Calculated properties

compound; symmetry; functional; result
orthorhombic SrAlAuS3; Cmcm, #63; PBEsol; cell volume V (Z = 4) 513.1 Å³
tetragonal Ag2ClI; P4mm, #99; MACE-MPA-0+D3(BJ) (machine-learned potential); "conventional cell volume 99.67 Å³; number of atoms in the cell 4"